DFT results

Task: estimate the r2SCAN+U result for rhombohedral Mn3O24P6W in R3, no. 146.
Answer: Curie point temperature 28 K, MFA critical temperature Tc 43 K, Weiss temperature 7.2 K, energy width of the spin-wave spectrum 14 meV, magnon stiffness 75 meV Å² and exchange stiffness 0.22 pJ/m

Task: estimate the r2SCAN result for Ni2IrGe in P4/mmm.
Answer: Curie point temperature 213 K, MFA critical temperature Tc 278 K, Weiss temperature 278 K and energy width of the spin-wave spectrum 628 meV

Q: What does r2SCAN+U give for triclinic Cr3O8Zn2 in P-1, no. 2?
A: The Curie point temperature is 167 K, the MFA critical temperature Tc is 280 K, the Weiss temperature is 280 K, the energy width of the spin-wave spectrum is 116 meV, the magnon stiffness is 91 meV Å² and the exchange stiffness is 1.6 pJ/m.

Task: estimate the r2SCAN result for monoclinic F6MgNb in C2/m, no. 12.
Answer: Curie point temperature 0.94 K, MFA critical temperature Tc 1.3 K, Weiss temperature 1.3 K, energy width of the spin-wave spectrum 1.4 meV, magnon stiffness 2.8 meV Å² and exchange stiffness 0.01 pJ/m

Task: estimate the r2SCAN+U result for spinel Ge3Li2NiO8.
Answer: Curie point temperature 0.62 K, MFA critical temperature Tc 0.97 K, Weiss temperature 0.97 K, energy width of the spin-wave spectrum 0.41 meV, magnon stiffness 0.82 meV Å² and exchange stiffness 0.00 pJ/m

Task: estimate the r2SCAN+U result for NaMnCrCl6 in P-31c.
Answer: Curie point temperature 4.3 K, MFA critical temperature Tc 12 K, Weiss temperature 10 K and energy width of the spin-wave spectrum 3.2 meV

Q: What does r2SCAN+U give for orthorhombic CrCs3F7 in Pbam, no. 55?
A: The Curie point temperature is 0.45 K, the MFA critical temperature Tc is 0.64 K, the Weiss temperature is 0.64 K, the energy width of the spin-wave spectrum is 0.32 meV, the magnon stiffness is 0.98 meV Å² and the exchange stiffness is 0.00 pJ/m.

Task: estimate the r2SCAN result for cubic NbNi4Rh in F-43m, no. 216.
Answer: Curie point temperature 191 K, MFA critical temperature Tc 253 K, Weiss temperature 249 K and energy width of the spin-wave spectrum 523 meV

Q: What does r2SCAN+U give for hexagonal CoLi8O6 in P63cm, no. 185?
A: The Curie point temperature is 15 K, the MFA critical temperature Tc is 24 K, the Weiss temperature is 24 K, the energy width of the spin-wave spectrum is 4.6 meV, the magnon stiffness is 9.5 meV Å² and the exchange stiffness is 0.14 pJ/m.